Computed values

hexagonal Fe<sub>3</sub>GaRh<sub>2</sub>O<sub>9</sub> [#193] | r²SCAN+U, by a search for non-collinear orders | net moment with spins free to turn: 0.00 μB per formula unit
cubic cobalt diselenide [#205] | DFT (r2SCAN) | interband ε2 (3 eV): 10 | interband ε2 (5 eV): 10